Computed values

crystal; symmetry; case; functional; result
trigonal BaMnPtO₆; P312, No. 149; 600 K; r2SCAN meta-GGA; "third-order anharmonic force in classically sampled thermal configurations as a percent of the harmonic force 21; percentage contribution of four-phonon processes to the scattering of heat-carrying phonons 14; percentage contribution of tunneling to thermal conductivity 10"
orthorhombic LaYbO₃; Pnma, No. 62; 300 K; r2SCAN meta-GGA; "third-order anharmonic force in classically sampled thermal configurations as a percent of the harmonic force 15; percentage contribution of four-phonon processes to the scattering of heat-carrying phonons 14; percentage contribution of tunneling to thermal conductivity 15"
CaMg6ZnO8; P4/mmm; at 600 K; r2SCAN meta-GGA; "third-order anharmonic force in classically sampled thermal configurations as a percent of the harmonic force 19; percentage contribution of four-phonon processes to the scattering of heat-carrying phonons 15"
hexagonal Ba₃Co(CN)₃; P6₃/m, No. 176; 300 K; r2SCAN meta-GGA; third-order anharmonic force in classically sampled thermal configurations as a percent of the harmonic force 18